Calculated properties

tetragonal strontium aluminum selenide (SrAl2Se4) in I422, tetragonal (temperature: 300) was studied in Boltzmann equation in r2SCAN, where its mean lattice thermal conductivity at 300 K by the Boltzmann equation in r2SCAN equals 2.17 W/(m K), its lattice thermal conductivity in r2SCAN at 300 K in the worst direction equals 1.16 W/(m K), its ratio of the lattice thermal conductivity in r2SCAN at 300 K in the best direction to that in the worst equals 3.6, its mean width of the phonons, as a share of their frequency, in r2SCAN at 300 K equals 1.7 % and its share of the lattice thermal conductivity that is tunnelling between modes at 300 K by the Boltzmann equation in r2SCAN equals 5 %. Within PBE+D3(BJ), a sheet of WMoTe4 in Pmn21 (1 layer) is found to have a cleavage energy of 0.6 J/m². Within r2SCAN+rVV10, SnTe2S6 in P-3 (anion: S) is found to have an energy of hydrolysis to H2S of 0.12 eV per H₂O. DyMg8 in P-3m1 was studied in PBE (remark: 4f moments left out), where its magnetic moment equals 0.0 μB per atom. Within PBE, the H–Si–Si–NH2 dimer with O inserted into the dimer bond (+0.5% applied strain) is found to have a strain and crowding energy of 0.00 eV per dimer. Within r2SCAN, hexagonal zirconium ruthenium bismuth selenide (Zr6RuBiSe) in P-6, hexagonal is found to have a formation energy of -0.6 eV per atom. Within PBEsol, smithsonite (zinc carbonate) (at 2.5 GPa) is found to have a change in volume of -1.900 %. Within SCAN, cubic ordered Hf0.25Ti0.75NiSn in P-43m, cubic (remark: doubtful: it includes the strain energy of another functional's geometry) is found to have an energy of mixing from HfNiSn and TiNiSn in the F-43m structure of 7.220 meV/atom.